Calculated properties

r2SCAN+rVV10 run on monoclinic RbCrBr3 (space group P21/c) finished: calculated direct gap Eg^dir = 1.29 eV
r²SCAN run on orthorhombic InOF (space group Fddd) finished: calculated direct gap Eg^dir = 2.63 eV
r2SCAN+U run on tetragonal Ba2Co2O5 (space group P4/mmm) finished: calculated direct gap Eg^dir = 0.85 eV
HSE run on RaBa2WO6 (space group I4/m) finished: calculated direct gap Eg^dir = 4.28 eV, calculated density = 7.50 g/cc
HSE run on 2H-MoSe2 finished: calculated direct gap Eg^dir = 1.80 eV [measured: smallest direct gap 1.42 eV (bulk)]
HSE run on tetragonal LuOCl (space group P4/nmm) finished: calculated direct gap Eg^dir = 6.28 eV
r2SCAN+U run on tetragonal CsMnF4 (space group P4/mbm) finished: calculated direct gap Eg^dir = 2.07 eV
HSE06+D3 run on monoclinic CuAl2Te3Cl (space group Cm) finished: calculated direct gap Eg^dir = 2.12 eV, calculated density = 4.53 g/cc, energy relative to competing phases = 75 meV atom⁻¹